Calculated properties

Crystal  Symmetry  Functional  Remark  Result
BaSi$_{7}$P$_{10}$  No. 1  r2SCAN  signs depend on the cell's orientation  ionic contribution to the clamped EO tensor element r$_{11}$ 0.55 pm/V; ionic contribution to the clamped EO tensor element r$_{32}$ 0.05 pm/V; ionic contribution to the clamped EO tensor element r$_{43}$ -0.15 pm/V; ionic contribution to the clamped EO tensor element r$_{51}$ -0.01 pm/V; ionic contribution to the clamped EO tensor element r$_{13}$ 0.02 pm/V; ionic contribution to the clamped EO tensor element r$_{62}$ -0.10 pm/V
MgGaON  No. 29  r2SCAN  signs depend on the cell's orientation  ionic contribution to the clamped EO tensor element r$_{33}$ -1.36 pm/V; ionic contribution to the clamped EO tensor element r$_{13}$ 0.82 pm/V; ionic contribution to the clamped EO tensor element r$_{23}$ 0.72 pm/V; ionic contribution to the clamped EO tensor element r$_{51}$ 0.58 pm/V; ionic contribution to the clamped EO tensor element r$_{42}$ 0.53 pm/V